DFT results

[PBEsol+DMFT] HfNi2Si2 (No. 139): electronic heat capacity coefficient γ = 5.790 mJ/(mol K²)